Computed values

Calculations on CaNa2Br4 (space group I4/mmm, no. 139) with G0W0+BSE yield a refractive index n at 589 nm with electron-hole interaction of 1.747.
With HSE06+BSE, we obtain for MgB2SeS3 (space group Cm) a refractive index n at 589 nm with electron-hole interaction of 2.477.
With HSE06+BSE, we obtain for Hf2SiGeO8 (space group P2/c) (2 + 2 superlattice) a refractive index n at 589 nm with electron-hole interaction of 2.039.
Experiment gives Zn2SiO4 (willemite, R-3) at ambient pressure a refractive index of 1.691 (at 589 nm). Calculations on zinc silicate phase II (under 3 GPa) with HSE06+BSE yield a refractive index n at 589 nm with electron-hole interaction of 1.837.
Calculations on Na3TeF (space group Pm-3m, no. 221) (under 2 GPa) with G0W0+BSE yield a refractive index n at 589 nm with electron-hole interaction of 2.160.
With HSE06+BSE, we obtain for rhombohedral TaBiBa2O6 (sheared by +2.4% between the [1-100] and [0001] axes) a refractive index n at 589 nm with electron-hole interaction of 2.455.
With G0W0+BSE, we obtain for PbSrSb2O4Cl2 (space group Amm2, no. 38) a refractive index n at 589 nm with electron-hole interaction of 2.324.
With HSE06+BSE, we obtain for CaHgI2 (space group R-3m) a refractive index n at 589 nm with electron-hole interaction of 2.321.